tetragonal Ag3CuMg5Dy [P4mm] by DFT (PBEsol) → PBEsol orientation-averaged coefficient of linear thermal expansion α at 300 K in the full quasiharmonic approximation 23.5 ppm/K, magnitude ratio of negative to positive mode contributions to the CTE at 300 K (PBEsol) 0.0 %, mean linear CTE mismatch vs 21 × 10⁻⁶/K at 300 K (PBEsol) 0.3 ppm/K
cubic MgLa3O [Pm-3m] by DFT (PBEsol) → PBEsol orientation-averaged coefficient of linear thermal expansion α at 300 K in the full quasiharmonic approximation 11.4 ppm/K, degree of cancellation of the positive part of the thermal expansion by negative-γ phonon modes at 300 K with the PBEsol functional 0.0 %, abs((∂p/∂T)_V) (PBEsol, 300 K) 1.95 MPa/K